DFT results

Crystal	Space group	Case	Functional	Remark	Result	measured
Rb₅CmO₄	Pmmn	-	r²SCAN+rVV10	-	mean atomic volume 25.0 A^3/atom	-
Na₃TlY₂O₆	C2/m	-	r²SCAN shifted to the HSE06 gap	-	refractive index at 589 nm normal to the ab plane 1.91; index of refraction along a at a wavelength of 589 nm 2.04; refractive index along the b axis at 589 nm 2.04	-
F-43m AlP(100) on I4/mmm SrO2(001)	-	-	r²SCAN+rVV10 with HSE06 band edges	-	valence band offset of AlP with respect to SrO₂ 0.80 eV; conduction band offset of AlP with respect to SrO₂ -1.64 eV	-
CaZn₂TeO₆	R3	at 300 K	r2SCAN meta-GGA	-	κL,a 2.2 W m-1 K-1; lattice thermal conductivity along the b axis 2.2 W m-1 K-1; lattice thermal conductivity along [001] 1.7 W m-1 K-1	-
CsCl-type TlBr	Pm-3m	-	MS2	-	bulk modulus 25 GPa	bulk modulus = 22.3 GPa (single crystal, 298 K, from single-crystal elastic constants)
AgCd2InS4	I-42m	(001) surface, ending in half a plane of Cd over 2 S, from the bulk band edges	HSE06 hybrid DFT	-	surface IP 5.97 eV	-
Cs3LiU2S6	C2/m	-	r²SCAN+rVV10	-	DOS at the Fermi level 0.17 per eV per atom	-
BaCaLa₂Ni	P4/mmm	-	r2SCAN meta-GGA	-	450 nm reflectance 58 %; 550 nm reflectance 54 %; 633 nm reflectance 60 %; 650 nm reflectance 59 %	-
Zr₆C₅O	C2/m	-	r2SCAN meta-GGA	-	superconducting energy gap 0.054 meV; London magnetic penetration depth 48 nm; coherence length ξ 2100 nm; electronic specific heat coefficient γ including electron-phonon enhancement 8.1 mJ/(K² mol of formula units); Fermi-level density of states g(EF) summed over spin 0.21 per eV per atom; free-carrier plasma frequency 4.8 eV	-
Tl₂ThTe₃	Fddd	-	r²SCAN+rVV10	-	rigidity modulus 16 GPa; elastic modulus (E) 41 GPa	-
In₁₂SnBi₇	R3̄	-	r²SCAN+rVV10	-	worst-axis ρ0λ 24.9 ×10⁻¹⁶ Ω m²	-
ZnMnO(AsO4)	Pnma	-	r²SCAN+U	-	fully spin-polarised energy range at the top of the valence band 1.36 eV; conduction band edge splitting ΔEc between spin channels 1.23 eV	-
α-TiNBr	Pmmn	interstitial Ti	r²SCAN+rVV10 with HSE06 band edges	further charges may be stable	emission linewidth at 300 K for hole capture by the +3 charge state 0.45 eV	-
Mg2Cr3VS8	R-3m	at 300 K	r2SCAN meta-GGA	-	ω at 50% κph accumulation (100 nm grains) 77 cm⁻¹; ω at 90% κph accumulation (100 nm grains) 229 cm⁻¹	-
La₆Pd₁₃Zn₄	Im3̄m	-	r2SCAN meta-GGA	-	free-carrier plasma frequency 2.7 eV; Fermi-surface rms of the electron group velocity 0.38 ×10⁶ m/s; ω_log 10 meV; coupling-weighted RMS phonon energy 12 meV; EPC constant λ × second moment of the phonon energy ⟨ω²⟩ 35 meV²; phonon energy ħω where cumulative λ(ω) reaches λ/2 10 meV	-
Ni2IrSn4	R-3m	-	r2SCAN meta-GGA	-	L* 77; a* -1; CIELAB b* -1; C*ab 1	-
Fe₄Ir₃Ni	I4/mmm	-	SOGGA11	not the ground state	net magnetization 1.05 μ_B/atom	-
GaN	-	Siᵢ migration, q = +4	HSE06 hybrid DFT	In r2SCAN another form that isn't compact lies up to 0.1 eV below the one that the barrier counts from	migration barrier in the (0 0 1) plane 1.89 eV	-
HfN	P6₃/mmc	-	GGA-PBEsol	-	formation enthalpy -1.87 eV/atom	HfN (cubic, Fm-3m): formation enthalpy = -88.24 kcal/mol
Zr₃Ru₄Ga	P4/mmm	-	r2SCAN meta-GGA	-	DOS at the Fermi level 0.23 per eV per atom	-
half-Heusler MnIrSb	F4̄3m	193Ir Mössbauer spectrum	r2SCAN meta-GGA	-	Ir isomer shift relative to Ir metal 0.31 mm/s; Ir quadrupole splitting 0.00 mm/s	-
Sb2S3	C2/m	Mn on Sb's site, site 4i at 0.25 0 0.68	HSE06 hybrid DFT	-	(0/-) thermodynamic transition level above the valence band edge 0.17 eV; (0/-) thermodynamic transition level below the conduction band edge 1.59 eV; (-/3-) thermodynamic transition level above the valence band edge 1.64 eV; (-/3-) thermodynamic transition level below the conduction band edge 0.12 eV	-
TiCu₄ZnGa₂	P4/mmm	-	r2SCAN meta-GGA	-	bulk modulus 138 GPa	-
Na₂Cd(SO₄)₂	C2/c	-	r2SCAN meta-GGA	-	Pugh ratio (K/G) 1.87; P-wave velocity VP 4.77 km s⁻¹; transverse sound velocity 2.66 km s⁻¹; average sound speed v_avg 2.96 km s⁻¹; Debye temperature (ΘD) 381 K; minimal lattice thermal conductivity (k_min) 1.0 W m-1 K-1	-
HfGeTe₄(010) covered by YInO₃(112̄0)	-	-	r²SCAN+rVV10	-	interfacial work of separation 0.26 J/m2; shortest interatomic distance across the interface 3.09 angstrom; interface dipole 0.30 eV	-
Ba₃CrU₂S₉	P3̄m1	-	r²SCAN+rVV10	-	theoretical band gap in the semiconducting spin channel 1.92 eV	-
Hf₂ZrPbO₈	P4̄2m	-	WC	doubtful: it includes the strain energy of another functional's geometry	formation enthalpy -3.02 eV/atom	-
Sc7Mg2Co2	Imm2	-	r2SCAN meta-GGA	-	net magnetization 0.02 μ_B/atom	-
Ag₂CuIn	P4/mmm	-	HSE06 hybrid DFT	-	lowest Γ-point phonon frequency excluding acoustic modes (imaginary reported as negative) 83.20 cm⁻¹	-
Ca2HgNAs	P4/mmm	-	GGA-PBEsol	-	c33 138.2 GPa; c44 38.63 GPa; ν (Hill average) 0.261; longitudinal acoustic velocity (polycrystalline average) 4.510 km s⁻¹; polycrystalline transverse sound velocity 2.566 km s⁻¹; elastic Debye temperature θD 313.6 K	-
α-BaCu₂S₂(111) surface	-	-	r2SCAN meta-GGA	-	surface formation energy 0.60 J/m2	-
BaCuN	C2/c	-	r2SCAN meta-GGA	-	nearest-neighbour Cu–N distance 1.84 angstrom; nearest-neighbour Ba–N distance 2.78 angstrom	-